Within r²SCAN, YCu2Ge2 [#139] is found to have a cell volume of 166.9 Å³ and a number of atoms in the cell of 10. Sr2MgSn3 [#8] was studied in PET-OMat-S (machine-learned potential), where its cell volume equals 369.2 Å³ and its number of atoms in the cell equals 12. Within r²SCAN, AgGe [#63] is found to have a cell volume (Z = 4) of 145.6 Å³. Within r2SCAN+U+rVV10, Cr(BF4)2 [#84] is found to have a cell volume (22 atoms) of 257.2 Å³ and a volume per atom of 11.69 Å³. Within r²SCAN, Y3C2Bi [P63/mmc] is found to have a cell volume of 252.7 Å³, a number of formula units Z of 2 and a volume per atom of 21.06 Å³. Within r2SCAN+rVV10, Na3SbTe4 [#215] is found to have a cell volume (8 atoms) of 428.6 Å³. In6AlN3As4 [#160] was studied in r²SCAN, where its cell volume (hexagonal axes, Z = 3) equals 738.0 Å³. Within HSE06, NaMoO2 [#2] is found to have a cell volume of 167.5 Å³ and a number of formula units Z of 4. Within r²SCAN, Zn2VN3 [#36] is found to have a cell volume of 275.5 Å³ and a number of atoms in the cell of 24. Sc5Bi4Te [#87] was studied in MACE-MPA-0 (machine-learned potential), where its cell volume equals 540.4 Å³ and its number of formula units Z equals 2. Within r²SCAN, ZnCd4Se5 [#82] is found to have a cell volume of 550.6 Å³, a number of atoms in the cell of 20 and a volume per atom of 27.53 Å³. Within r2SCAN+U, ZnMn11O16 [C222] is found to have a cell volume of 626.6 Å³ and a number of atoms in the cell of 56. Within SevenNet-0 (machine-learned potential), Gd3Se2F4 [#139] is found to have a cell volume (Z = 2) of 312.6 Å³. Within PET-OMAD-S (machine-learned potential), RbInS2 [#122] is found to have a cell volume (Z = 4) of 474.8 Å³ and a volume per atom of 29.68 Å³. MgMoN2 [P63/mmc] was studied in HSE06, where its cell volume equals 76.05 Å³, its number of formula units Z equals 2 and its volume per atom equals 9.506 Å³. GeOsS [#31] was studied in r²SCAN, where its cell volume equals 289.1 Å³ and its number of atoms in the cell equals 18. PtSSe [P3m1] was studied in r2SCAN+D3(BJ), where its cell volume equals 237.7 Å³ and its number of atoms in the cell equals 12. RuCoMnNi [#47] was studied in MACE-MPA-0 (machine-learned potential), where its cell volume (4 atoms) equals 48.23 Å³. FeIn2S4 [#82] was studied in MACE-MPA-0 (machine-learned potential), where its cell volume equals 351.1 Å³ and its number of formula units Z equals 2. tolbachite (CuCl2) [C2/m] was studied in r²SCAN, where its cell volume (6 atoms) equals 137.2 Å³ and its volume per atom equals 22.86 Å³. La3Au2Si4 [C2/m] was studied in vdW-DF-cx, where its cell volume (18 atoms) equals 404.6 Å³ and its volume per atom equals 22.48 Å³. Within LAK, Li8HfO6 [#148] is found to have a cell volume (hexagonal axes, Z = 3) of 398.8 Å³. Within PBEsol, W4AlSe8 [#216] is found to have a cell volume (52 atoms) of 1036 Å³. Within MACE-MPA-0 (machine-learned potential), HfTaO4 [#65] is found to have a cell volume of 148.4 Å³ and a number of atoms in the cell of 12. K2NiCl2F2 [#12] was studied in r2SCAN+U, where its cell volume equals 283.1 Å³ and its number of formula units Z equals 2. Within GFN1-xTB (tight binding), In5GaN6 [#25] is found to have a cell volume (12 atoms) of 197.8 Å³ and a volume per atom of 16.48 Å³. NaCdAs [P-6m2] was studied in PET-MAD-S 1.6 (machine-learned potential), where its cell volume equals 78.68 Å³ and its number of formula units Z equals 1. Within r²SCAN, LaRuSb [#129] is found to have a cell volume (Z = 2) of 148.3 Å³. NbW [#65] was studied in r²SCAN, where its cell volume equals 67.06 Å³, its number of atoms in the cell equals 4 and its volume per atom equals 16.77 Å³. KAgF4 [#140] was studied in r²SCAN, where its cell volume (24 atoms) equals 394.3 Å³. rock-salt SnTe [#225] was studied in rSCAN, where its cell volume equals 258.9 Å³ and its number of formula units Z equals 4. Within SevenNet-l3i5 (machine-learned potential), MgCdZnWO6 [R3] is found to have a cell volume (hexagonal axes, Z = 3) of 353.2 Å³.